DFT results

rev-vdW-DF2 predicts that MnSeS [P-3m1, #164] (superlattice period 4 + 4) has an enthalpy of formation of -0.57 eV per atom. r2SCANh gives Sn2Ir [Fm-3m, #225] an enthalpy of formation of -0.34 eV per atom. revPBE+D3 predicts that Na2Zn3Se4O12 [C2/c, #15] has an enthalpy of formation of -1.15 eV per atom. r2SCAN+rVV10 predicts that LiNaCsSb [P21/m, #11] has an enthalpy of formation of -0.62 eV per atom. PET-MAD-S 1.6 (machine-learned potential) predicts that In3PBi2 [P3m1, #156] has an enthalpy of formation of -0.10 eV per atom. r2SCAN+D3 gives mullite-type PbAlO4B an enthalpy of formation of -2.56 eV per atom. r2SCAN meta-GGA predicts that Ga3Pt2Sc2Si [Cm, #8] has an enthalpy of formation of -0.95 eV per atom. r2SCAN+rVV10 gives TaMo2Te4Se2 [R3m] an enthalpy of formation of -0.52 eV per atom. r2SCAN+rVV10 predicts that CsTbCdSe3 [Cmcm] has an enthalpy of formation of -1.61 eV per atom. r2SCAN+rVV10 gives ordered Hg0.75Cd0.25SnB2O6 [R-3, #148] an enthalpy of formation of -2.04 eV per atom. DFT-LDA predicts that OsCrKO6 [P312, #149] (remark: not the ground state; doubtful: it includes the strain energy of another functional's geometry) has an enthalpy of formation of -1.79 eV per atom. r2SCAN meta-GGA gives GaMg4Si3 [Pmm2, #25] an enthalpy of formation of -0.05 eV per atom. r2SCAN meta-GGA predicts that La2Pd3AlSn4 [P-4m2] has an enthalpy of formation of -0.79 eV per atom. PBE+D3 predicts that AuCd-type PtMo has an enthalpy of formation of -0.35 eV per atom. r2SCAN meta-GGA predicts that ordered Hg0.6Zn0.4Se [R3m, #160] has an enthalpy of formation of -0.46 eV per atom. r2SCAN meta-GGA gives Fe2CuCo2NiCdGa [Pmm2] (3 + 3 superlattice) (remark: doubtful: it includes the strain energy of another functional's geometry) an enthalpy of formation of 0.03 eV per atom. r2SCAN meta-GGA gives InBa3Cl3F6 [P63/m, #176] an enthalpy of formation of -3.41 eV per atom. r2SCAN meta-GGA gives CdSrAsH [P63mc, #186] an enthalpy of formation of -0.77 eV per atom. r2SCAN+rVV10 gives SrGeAs2 [C2/c, #15] an enthalpy of formation of -0.69 eV per atom. r2SCAN meta-GGA predicts that Al2CoTa6 [P-62m, #189] has an enthalpy of formation of -0.20 eV per atom. r2SCAN meta-GGA gives a random substitutional alloy of CaRh0.5Cu1.5Si2 [I4/mmm, #139] an enthalpy of formation of -0.56 eV per atom. r2SCAN meta-GGA gives Al2Fe3Si4 [Cmcm, #63] an enthalpy of formation of -0.25 eV per atom. r2SCAN meta-GGA predicts that Hf2Te [C2/m, #12] has an enthalpy of formation of -0.56 eV per atom. r2SCAN meta-GGA predicts that Mg2LaSr [Fm-3m, #225] has an enthalpy of formation of -0.06 eV per atom.